r2SCAN+U gives orthorhombic Cu2MoO4 (Ibam) a conventional cell volume (56 atoms) of 747.6 Å³.
optB88-vdW gives cubic hafnium disulphide (Fd-3m) a cell volume (Z = 16) of 1093 Å³.
GGA-PBEsol predicts that tetragonal Ge2HoNi2 (I4/mmm) (remark: not the ground state) has a cell volume V of 156.8 Å³ and a number of formula units Z of 2.
r²SCAN predicts that orthorhombic Ag3CaGa2 (Cmmm) has a cell volume V (Z = 2) of 233.5 Å³.
SevenNet-l3i5 (machine-learned potential) predicts that cubic palladium dioxide (Pa-3) has a cell volume V (Z = 4) of 140.5 Å³.
MACE-MPA-0 (machine-learned potential) predicts that cubic CaO3Ta (Pm-3m) has a cell volume of 64.98 Å³, a number of atoms in the cell of 5 and a volume per atom of 13.00 Å³.
r²SCAN gives YMn2Al3 (Cmmm) a unit cell volume of 213.4 Å³ and a number of atoms in the cell of 12.
LDA predicts that tetragonal RuSb2U (P4/nmm) has a cell volume of 164.7 Å³ and a number of atoms in the cell of 8.
r²SCAN gives TaPd9InGa (I4/mmm) a unit cell volume (Z = 4) of 731.9 Å³ and a volume per atom of 15.25 Å³.
SevenNet-0 (machine-learned potential) predicts that orthorhombic FeNi6Pt (Cmmm) has a conventional cell volume (Z = 4) of 368.5 Å³.
LDA predicts that CuPt-ordered GaInSb2 has a unit cell volume (hexagonal axes) of 373.1 Å³ and a number of formula units Z of 3.
GGA-PBE predicts that orthorhombic ordered Cd0.5Zn0.5S0.75Te0.25 (Pmm2) has a cell volume of 201.8 Å³, a number of atoms in the cell of 8 and a volume per atom of 25.22 Å³.